Crystal & Space group & Theory & Remark & Result \\
\hline
Pd5Ge & Cmmm & r2SCAN & - & conventional cell volume (12 atoms) 177.8 Å³; volume per atom 14.82 Å³ \\
Sn$_3$S & #25 & r2SCAN+rVV10 & - & cell volume V (Z = 1) 106.3 Å³; volume per atom 26.59 Å³ \\
CsCl-type MgPd & #221 & r2SCAN & - & volume of the unit cell 31.40 Å³; number of formula units Z 1 \\
Pt5InP & P4/mmm & PBE & - & conventional cell volume (7 atoms) 112.9 Å³ \\
BiGa17O18(AsO4)6 & P1 & r2SCANh & - & conventional cell volume 774.2 Å³; number of formula units Z 1; volume per atom 11.73 Å³ \\
Ca$_2$AuCu$_4$As$_3$ & #115 & SevenNet-0 (machine-learned potential) & - & unit-cell volume 180.2 Å³; number of formula units Z 1 \\
AgAl & #194 & PET-OMat-S (machine-learned potential) & - & conventional cell volume (Z = 2) 67.47 Å³ \\
cubic perovskite AgTaO$_3$ & - & PET-OMat-S (machine-learned potential) & - & cell volume (5 atoms) 63.87 Å³; volume per atom 12.77 Å³ \\
NiGe4 & P3121 & r2SCAN & - & volume of the unit cell (15 atoms) 249.7 Å³ \\
CsK$_3$V$_4$N$_8$ & #115 & OFR2 & - & cell volume (16 atoms) 278.9 Å³; volume per atom 17.43 Å³ \\
CoPdSi2 & P21 & r2SCAN & - & unit-cell volume (8 atoms) 97.95 Å³ \\
NbW3S3Se5 & P3m1 & r2SCAN+D3(BJ) & - & unit cell volume 238.0 Å³; number of atoms in the cell 12 \\
Mg$_4$Ni$_2$PtO$_8$ & #47 & r2SCAN+U & - & volume of the conventional unit cell 151.3 Å³; number of formula units Z 1 \\
Li$_2$PtIn & #216 & rSCAN & - & cell volume V 254.9 Å³; number of formula units Z 4; volume per atom 15.93 Å³ \\
Ba$_2$PbSiSe$_6$ & #5 & WC & - & cell volume V (20 atoms) 603.4 Å³ \\
KHg$_2$F$_7$ & #65 & r2SCAN & - & cell volume V (Z = 2) 335.0 Å³ \\
PdRh$_3$ & #221 & PBE & - & cell volume V 57.56 Å³; number of formula units Z 1; volume per atom 14.39 Å³ \\
Y$_5$SnSe$_5$ & #12 & r2SCAN+rVV10 & - & unit cell volume (Z = 2) 594.0 Å³; volume per atom 27.00 Å³ \\
C15 HfZn$_2$ & - & PBE & - & cell volume 397.0 Å³; number of atoms in the cell 24 \\
La$_2$Zn$_6$Ge$_3$ & #189 & r2SCAN & - & unit cell volume (11 atoms) 210.9 Å³; volume per atom 19.17 Å³ \\
ScInS$_2$ & #194 & HSE06 & - & volume of the unit cell (Z = 2) 180.8 Å³; volume per atom 22.60 Å³ \\
Cd$_4$Zn$_2$S$_3$Se$_3$ & #156 & MACE-MPA-0 (machine-learned potential) & - & unit cell volume 312.5 Å³; number of atoms in the cell 12; volume per atom 26.04 Å³ \\
CaMgGa2 & Fm-3m & PBEsol & - & cell volume (Z = 4) 332.8 Å³ \\
CaMg$_2$Cl$_6$ & #162 & r2SCAN & - & unit cell volume 212.5 Å³; number of atoms in the cell 9 \\
Gd$_2$Pd$_4$PtHg & #47 & r2SCAN & - & cell volume V 146.0 Å³; number of atoms in the cell 8; volume per atom 18.25 Å³ \\
NaTaN$_2$ & #166 & r2SCAN & - & unit cell volume (hexagonal axes, 12 atoms) 142.7 Å³; volume per atom 11.89 Å³ \\
CoRuTa$_4$ & #123 & PBEsol & - & volume of the unit cell (6 atoms) 107.4 Å³ \\
Cd3Zn4S3Te4 & R3m & PET-OMat-S (machine-learned potential) & - & cell volume V (hexagonal axes) 1179 Å³; number of atoms in the cell 42; volume per atom 28.08 Å³ \\
ScInN$_2$ & #123 & PBEsol & - & conventional cell volume 48.24 Å³; number of formula units Z 1 \\
Cu & - & r2SCAN & - & conventional cell volume 45.79 Å³; number of atoms in the cell 4 \\
PtCoO$_2$ & #166 & r2SCAN+SOC & - & cell volume V (hexagonal axes, 12 atoms) 122.8 Å³; volume per atom 10.23 Å³ \\
PdFeOTe & P4/nmm & mBEEF & doubtful: it relaxed to a cell whose proportions differ from the given one's by over 8% & unit cell volume 137.0 Å³; number of atoms in the cell 8 \\